Computed values

HSE06 predicts that CsK2PdF5 in P4/mbm has a magnetic moment of 0.00 μB per formula unit.
r2SCAN gives B27 YCu a total magnetic moment of 0.00 μB per formula unit.
r2SCAN gives the lanthanum aluminum germanide La2Al2Ge in Cmcm a net magnetic moment of 0.54 μB per formula unit.
r2SCAN+rVV10 gives alpha-ferric oxide (remark: other calculations of this phase find no net moment) a total magnetic moment of 10.00 μB/formula unit.
r2SCAN predicts that PbSc2Zr2O6 in I4/mmm has a total magnetic moment of 0.00 μB per formula unit.
r2SCAN predicts that LuZnGaO4 in P21/m has a magnetic moment per formula unit of 0.00 μB.
PBEsol predicts that ThCr2Si2-type TbFe2Ge2 in I4/mmm has a net magnetic moment of 6.86 μB/formula unit.
HSE06 gives the Ti-Rh-Co compound Ti5RhCo4 in P4/mmm (remark: other calculations of this phase find no net moment) a total magnetic moment per formula unit of 4.46 μB.
r2SCAN predicts that the titanium nitride Ti6N in R-3 has a net magnetic moment of 0.00 μB/formula unit.
vdW-DF-C09 predicts that the Fe-Mn compound Fe4Mn in I4/mmm (remark: another spin order may be lower) has a total spin moment per formula unit of 9.24 μB.
r2SCAN gives Np2AsSe in P4/mmm a net magnetic moment of 8.34 μB/formula unit.
r2SCAN+rVV10 predicts that Pb2IClF2 in P4/nmm has a net magnetic moment of 0.00 μB/formula unit.